Simulation summary

* Li₅Ni₄MnO₁₀ [No. 2]: r2SCAN+U electrons per atom (filled shells, Ni 3d) 8.1, band centre from the valence band top (filled shells, Ni 3d) -3.47 eV, electrons per atom (filled shells, Mn 3d) 4.8, band centre from the valence band top (filled shells, Mn 3d) -5.04 eV, electrons per atom (filled shells, O 2p) 5.1, band centre from the valence band top (filled shells, O 2p) -3.58 eV
* LaYCu4 [Immm]: DFT (r2SCAN) electrons per atom (filled shells, Cu 3d) 9.7, band centre from the Fermi level (filled shells, Cu 3d) -3.23 eV
* CsMn(SeO₄)₂ [No. 12]: DFT (r2SCAN) electrons per atom (filled shells, O 2p) 4.9, band centre from the valence band top (filled shells, O 2p) -3.49 eV
* ordered PtSe₁.₅S₀.₅ [No. 164]: r2SCAN+rVV10 electrons per atom (filled shells, Pt 5d) 8.4, band centre from the valence band top (filled shells, Pt 5d) -4.57 eV, electrons per atom (filled shells, Se 4p) 4.3, band centre from the valence band top (filled shells, Se 4p) -3.96 eV, electrons per atom (filled shells, S 3p) 4.4, band centre from the valence band top (filled shells, S 3p) -4.26 eV
* Sc3MgGa2 [P4/mmm]: DFT (r2SCAN) electrons per atom (filled shells, Sc 3d) 2.0, band centre from the Fermi level (filled shells, Sc 3d) -1.54 eV, electrons per atom (filled shells, Ga 4s) 1.3, band centre from the Fermi level (filled shells, Ga 4s) -6.67 eV, electrons per atom (filled shells, Ga 4p) 2.5, band centre from the Fermi level (filled shells, Ga 4p) -2.49 eV
* BaAl₂Te₄ [No. 87]: r2SCAN+rVV10 electrons per atom (filled shells, Ba 5p) 6.0, band centre from the valence band top (filled shells, Ba 5p) -13.50 eV, electrons per atom (filled shells, Al 3p) 1.9, electrons per atom (filled shells, Te 5s) 1.7, band centre from the valence band top (filled shells, Te 5s) -10.25 eV, electrons per atom (filled shells, Te 5p) 4.6
* SrAu₂Sn₂ [No. 129]: DFT (r2SCAN) electrons per atom (filled shells, Au 5d) 9.7, band centre from the Fermi level (filled shells, Au 5d) -4.98 eV, electrons per atom (filled shells, Sn 5s) 1.6, band centre from the Fermi level (filled shells, Sn 5s) -7.40 eV, electrons per atom (filled shells, Sn 5p) 3.1, band centre from the Fermi level (filled shells, Sn 5p) -3.03 eV
* Fe₃Ta₂Se₈ [No. 55]: DFT (r2SCAN) electrons per atom (filled shells, Fe 3d) 6.6, band centre from the Fermi level (filled shells, Fe 3d) -2.98 eV, electrons per atom (filled shells, Ta 5d) 3.9, electrons per atom (filled shells, Se 4p) 4.4, band centre from the Fermi level (filled shells, Se 4p) -3.62 eV